DFT results

## CrRuRh2 (space group Pmm2)
r2SCAN results
energy above the hull (EAH): 27 meV/atom
cohesive energy per atom: 5.25 eV atom⁻¹
density of states at the Fermi energy: 0.82 per eV per atom
unenhanced Sommerfeld coefficient γ: 7.68 mJ/(mol K²)
mass density: 11.06 g/cc

## Sr2Al3Si (space group Pmm2)
r2SCAN results
energy above the hull (EAH): 13 meV/atom
cohesive energy per atom: 3.55 eV atom⁻¹
density of states at the Fermi energy: 0.31 per eV per atom
unenhanced Sommerfeld coefficient γ: 4.44 mJ/(mol K²)
mass density: 2.95 g/cc